Calculated properties

compound	space group	theory	remark	formation energy [eV/atom]
monoclinic Hf3Sn5B4N4	Cm	r2SCAN	doubtful: it includes the strain energy of another functional's geometry	-0.2